Computed values

1. tetragonal Nb2MoSi in P42/mmc: GGA-PBEsol unit cell volume (Z = 2) 124.2 Å³
2. monoclinic ordered Ni2Ge0.5Si0.5 in C2/m: PET-OMat-S (machine-learned potential) (remark: doubtful) unit cell volume (12 atoms) 155.8 Å³, volume per atom 12.98 Å³
3. SrMg2PbTe4 in P2/m: WC volume of the conventional unit cell (Z = 1) 243.8 Å³
4. trigonal In2TeSe in P3m1: r²SCAN+D3(BJ) unit cell volume 261.1 Å³, number of formula units Z 2
5. NbI2Br in C2/m: r²SCAN+rVV10 volume of the unit cell (Z = 4) 512.5 Å³, volume per atom 32.03 Å³
6. orthorhombic ScNiZn in Cmcm: r²SCAN unit cell volume 183.0 Å³, number of formula units Z 4
7. trigonal Hg8Se5Te3 in P3m1: GGA-PBEsol volume of the conventional unit cell 495.0 Å³, number of formula units Z 1, volume per atom 30.94 Å³
8. MgVReO7 in P21: r²SCAN conventional cell volume 342.0 Å³, number of atoms in the cell 20, volume per atom 17.10 Å³